DFT results

## Ca2Ni3RhAs4 in P-4m2
r²SCAN results
mean net atomic charge of Ca from Bader analysis: 1.41 e
mean net atomic charge of Ni from Bader analysis: -0.10 e
mean net atomic charge of Rh from Bader analysis: -0.44 e
mean net atomic charge of As from Bader analysis: -0.52 e

## Sr2Mg16In in R3m
r²SCAN results
mean net atomic charge of Sr from Bader analysis: 1.28 e
mean net atomic charge of In from Bader analysis: -2.13 e

## Cu6OF11 in P1
r²SCAN results
mean net atomic charge of Cu from Bader analysis: 1.44 e
mean net atomic charge of O from Bader analysis: -0.88 e
mean net atomic charge of F from Bader analysis: -0.71 e

## Ca10AlTi8NbSi10O50 in P-1
r²SCAN results
mean net atomic charge of Ca from Bader analysis: 1.64 e
mean net atomic charge of Al from Bader analysis: 2.61 e
mean net atomic charge of Ti from Bader analysis: 2.40 e
mean net atomic charge of Nb from Bader analysis: 2.93 e
mean net atomic charge of Si from Bader analysis: 3.31 e
mean net atomic charge of O from Bader analysis: -1.49 e

## BaRh(SO4)2 in P-1
r²SCAN results
mean net atomic charge of Ba from Bader analysis: 1.73 e
mean net atomic charge of Rh from Bader analysis: 1.24 e
mean net atomic charge of S from Bader analysis: 4.06 e
mean net atomic charge of O from Bader analysis: -1.39 e

## Ca2Rh3CuSn4 in P-4m2
r²SCAN results
mean net atomic charge of Ca from Bader analysis: 1.45 e
mean net atomic charge of Rh from Bader analysis: -1.09 e
mean net atomic charge of Cu from Bader analysis: -0.29 e
mean net atomic charge of Sn from Bader analysis: 0.16 e

## Ti5Al2C3 in R-3m
r²SCAN results
mean net atomic charge of Ti from Bader analysis: 1.52 e
mean net atomic charge of Al from Bader analysis: -0.82 e
mean net atomic charge of C from Bader analysis: -1.99 e

## AcPdSi3 in I4mm
r²SCAN results
mean net atomic charge of Ac from Bader analysis: 1.73 e
mean net atomic charge of Pd from Bader analysis: -1.08 e
mean net atomic charge of Si from Bader analysis: -0.21 e

## Mg14NiVO16 in Pmmm
r2SCAN+U results
mean net atomic charge of Mg from Bader analysis: 1.74 e
mean net atomic charge of Ni from Bader analysis: 1.25 e
mean net atomic charge of V from Bader analysis: 1.44 e
mean net atomic charge of O from Bader analysis: -1.70 e

## CaMg2Cu2Ge2 in R-3m
r²SCAN results
mean net atomic charge of Ca from Bader analysis: 1.42 e
mean net atomic charge of Mg from Bader analysis: 1.54 e
mean net atomic charge of Cu from Bader analysis: -0.59 e
mean net atomic charge of Ge from Bader analysis: -1.66 e

## AgRhTe4 in P2/m
r2SCAN+rVV10 results
mean net atomic charge of Ag from Bader analysis: 0.09 e
mean net atomic charge of Rh from Bader analysis: -0.17 e
mean net atomic charge of Te from Bader analysis: 0.02 e

## Tl2PdAs2Se6 in P-3
r2SCAN+rVV10 results
mean net atomic charge of Tl from Bader analysis: 0.59 e
mean net atomic charge of Pd from Bader analysis: 0.34 e
mean net atomic charge of As from Bader analysis: 0.48 e
mean net atomic charge of Se from Bader analysis: -0.41 e

## Tl2InI3 in Immm
r2SCAN+rVV10 results
mean net atomic charge of Tl from Bader analysis: 0.58 e
mean net atomic charge of In from Bader analysis: 0.63 e
mean net atomic charge of I from Bader analysis: -0.60 e

## Sr2AlSnS5 in Cmc21
r²SCAN results
mean net atomic charge of Sr from Bader analysis: 1.55 e
mean net atomic charge of Al from Bader analysis: 2.34 e
mean net atomic charge of Sn from Bader analysis: 1.31 e
mean net atomic charge of S from Bader analysis: -1.35 e

## ThCr2Si2-type BaNi2As2
r²SCAN results
mean net atomic charge of Ba from Bader analysis: 1.31 e
mean net atomic charge of Ni from Bader analysis: 0.04 e
mean net atomic charge of As from Bader analysis: -0.70 e

## Pd8Ga2B in C2/m
r²SCAN results
mean net atomic charge of Pd from Bader analysis: -0.20 e
mean net atomic charge of Ga from Bader analysis: 0.67 e
mean net atomic charge of B from Bader analysis: 0.25 e

## BaMg2PtIn in I4mm
r²SCAN results
mean net atomic charge of Ba from Bader analysis: 1.22 e
mean net atomic charge of Mg from Bader analysis: 1.38 e
mean net atomic charge of Pt from Bader analysis: -2.51 e
mean net atomic charge of In from Bader analysis: -1.47 e

## MgRh3Ga2 in P6/mmm
r²SCAN results
mean net atomic charge of Mg from Bader analysis: 1.64 e
mean net atomic charge of Rh from Bader analysis: -0.78 e
mean net atomic charge of Ga from Bader analysis: 0.35 e

## Lu2MoO6 in C2/c
r²SCAN results
mean net atomic charge of Lu from Bader analysis: 2.25 e
mean net atomic charge of Mo from Bader analysis: 2.80 e
mean net atomic charge of O from Bader analysis: -1.22 e

## MgNiTiO(PO4)2 in Pnma
r2SCAN+U results
mean net atomic charge of Mg from Bader analysis: 1.80 e
mean net atomic charge of Ni from Bader analysis: 1.41 e
mean net atomic charge of Ti from Bader analysis: 2.42 e
mean net atomic charge of P from Bader analysis: 3.89 e
mean net atomic charge of O from Bader analysis: -1.49 e

## Ag6ZnIn in P4/mmm
r²SCAN results
mean net atomic charge of Ag from Bader analysis: -0.13 e
mean net atomic charge of Zn from Bader analysis: 0.32 e
mean net atomic charge of In from Bader analysis: 0.45 e

## Be3(PO4)2·2H2O in C2/c
r²SCAN results
mean net atomic charge of Be from Bader analysis: 1.77 e
mean net atomic charge of H from Bader analysis: 0.65 e
mean net atomic charge of P from Bader analysis: 3.91 e
mean net atomic charge of O from Bader analysis: -1.57 e

## Ba3WP4 in Pbca
r2SCAN+rVV10 results
mean net atomic charge of Ba from Bader analysis: 1.38 e
mean net atomic charge of W from Bader analysis: 1.08 e
mean net atomic charge of P from Bader analysis: -1.30 e

## Ba3Ag2Au4 in C2/m
r²SCAN results
mean net atomic charge of Ba from Bader analysis: 1.35 e
mean net atomic charge of Ag from Bader analysis: -0.38 e
mean net atomic charge of Au from Bader analysis: -0.82 e